Simulation summary

Y5Pd2Ag in I4/mcm, no. 140 / DFT (r2SCAN) / intraband plasma frequency: 2.01 eV / Fermi velocity vF (rms): 2.16 ×10⁵ m/s / ρ·λ: 28.9 ×10⁻¹⁶ Ω m² / minimum plasma frequency: 1.91 eV / ħω_p (max): 2.19 eV / resistivity × MFP along the best axis: 25.8 ×10⁻¹⁶ Ω m²
InSnSe3 in P-1 / r²SCAN+rVV10 / intraband plasma frequency: 2.32 eV / Fermi velocity vF (rms): 4.86 ×10⁵ m/s / ρ·λ: 46.7 ×10⁻¹⁶ Ω m² / minimum plasma frequency: 1.36 eV / ħω_p (max): 3.48 eV / resistivity × MFP along the best axis: 21.6 ×10⁻¹⁶ Ω m²
La3Ag2Ga in P-3m1, no. 164 / DFT (r2SCAN) / intraband plasma frequency: 2.73 eV / Fermi velocity vF (rms): 3.07 ×10⁵ m/s / ρ·λ: 23.2 ×10⁻¹⁶ Ω m² / minimum plasma frequency: 2.59 eV / ħω_p (max): 2.79 eV / resistivity × MFP along the best axis: 22.5 ×10⁻¹⁶ Ω m²
Ir3PdSn4 in P2/m, no. 10 / DFT (r2SCAN) / intraband plasma frequency: 5.87 eV / Fermi velocity vF (rms): 7.95 ×10⁵ m/s / ρ·λ: 12.2 ×10⁻¹⁶ Ω m² / minimum plasma frequency: 4.36 eV / ħω_p (max): 6.57 eV / resistivity × MFP along the best axis: 9.74 ×10⁻¹⁶ Ω m²
Pd5AgAu6 in Cmmm, no. 65 / DFT (r2SCAN) / intraband plasma frequency: 5.71 eV / Fermi velocity vF (rms): 7.72 ×10⁵ m/s / ρ·λ: 12.7 ×10⁻¹⁶ Ω m² / minimum plasma frequency: 4.97 eV / ħω_p (max): 6.24 eV / resistivity × MFP along the best axis: 10.5 ×10⁻¹⁶ Ω m²
Ti3Ni2Si3 in Cmcm, no. 63 / DFT (r2SCAN) / intraband plasma frequency: 2.86 eV / Fermi velocity vF (rms): 2.83 ×10⁵ m/s / ρ·λ: 17.9 ×10⁻¹⁶ Ω m² / minimum plasma frequency: 2.46 eV / ħω_p (max): 3.21 eV / resistivity × MFP along the best axis: 14.4 ×10⁻¹⁶ Ω m²
Nb2FeAu in P4/mmm / DFT (r2SCAN) / intraband plasma frequency: 4.50 eV / Fermi velocity vF (rms): 3.93 ×10⁵ m/s / ρ·λ: 10.1 ×10⁻¹⁶ Ω m² / minimum plasma frequency: 3.68 eV / ħω_p (max): 4.85 eV / resistivity × MFP along the best axis: 8.89 ×10⁻¹⁶ Ω m²
Hf2FeRu in P4/mmm, no. 123 / DFT (r2SCAN) / intraband plasma frequency: 3.65 eV / Fermi velocity vF (rms): 5.82 ×10⁵ m/s / ρ·λ: 22.4 ×10⁻¹⁶ Ω m² / minimum plasma frequency: 3.25 eV / ħω_p (max): 3.83 eV / resistivity × MFP along the best axis: 20.0 ×10⁻¹⁶ Ω m²
Zr3Ti2Bi3 in P63/mcm, no. 193 / DFT (r2SCAN) / intraband plasma frequency: 2.15 eV / Fermi velocity vF (rms): 2.08 ×10⁵ m/s / ρ·λ: 26.1 ×10⁻¹⁶ Ω m² / minimum plasma frequency: 1.76 eV / ħω_p (max): 2.77 eV / resistivity × MFP along the best axis: 17.6 ×10⁻¹⁶ Ω m²
MnAu6 in P4/mmm, no. 123 / DFT (r2SCAN) / intraband plasma frequency: 4.86 eV / Fermi velocity vF (rms): 7.38 ×10⁵ m/s / ρ·λ: 16.9 ×10⁻¹⁶ Ω m² / minimum plasma frequency: 4.63 eV / ħω_p (max): 5.30 eV / resistivity × MFP along the best axis: 14.6 ×10⁻¹⁶ Ω m²
V3W3Cr2 in Immm, no. 71 / DFT (r2SCAN) / intraband plasma frequency: 5.45 eV / Fermi velocity vF (rms): 5.33 ×10⁵ m/s / ρ·λ: 9.62 ×10⁻¹⁶ Ω m² / minimum plasma frequency: 4.17 eV / ħω_p (max): 6.15 eV / resistivity × MFP along the best axis: 7.81 ×10⁻¹⁶ Ω m²
CoRh2 in Cm, no. 8 / DFT (r2SCAN) / intraband plasma frequency: 5.13 eV / Fermi velocity vF (rms): 3.53 ×10⁵ m/s / ρ·λ: 7.45 ×10⁻¹⁶ Ω m² / minimum plasma frequency: 4.59 eV / ħω_p (max): 6.04 eV / resistivity × MFP along the best axis: 5.74 ×10⁻¹⁶ Ω m²
Zr5Ru4Au in P4/mmm, no. 123 / DFT (r2SCAN) / intraband plasma frequency: 3.98 eV / Fermi velocity vF (rms): 5.18 ×10⁵ m/s / ρ·λ: 17.5 ×10⁻¹⁶ Ω m² / minimum plasma frequency: 2.57 eV / ħω_p (max): 4.52 eV / resistivity × MFP along the best axis: 13.7 ×10⁻¹⁶ Ω m²
Zr2V3Ni in R-3m, no. 166 / DFT (r2SCAN) / intraband plasma frequency: 2.66 eV / Fermi velocity vF (rms): 2.10 ×10⁵ m/s / ρ·λ: 15.8 ×10⁻¹⁶ Ω m² / minimum plasma frequency: 2.28 eV / ħω_p (max): 2.83 eV / resistivity × MFP along the best axis: 14.2 ×10⁻¹⁶ Ω m²
MoRh5Pt2 in Pbam, no. 55 / DFT (r2SCAN) / intraband plasma frequency: 4.38 eV / Fermi velocity vF (rms): 3.13 ×10⁵ m/s / ρ·λ: 9.07 ×10⁻¹⁶ Ω m² / minimum plasma frequency: 3.89 eV / ħω_p (max): 4.93 eV / resistivity × MFP along the best axis: 7.39 ×10⁻¹⁶ Ω m²
TiNb2 in I4/mmm / DFT (r2SCAN) / intraband plasma frequency: 5.96 eV / Fermi velocity vF (rms): 3.54 ×10⁵ m/s / ρ·λ: 5.33 ×10⁻¹⁶ Ω m² / minimum plasma frequency: 4.82 eV / ħω_p (max): 6.46 eV / resistivity × MFP along the best axis: 4.62 ×10⁻¹⁶ Ω m²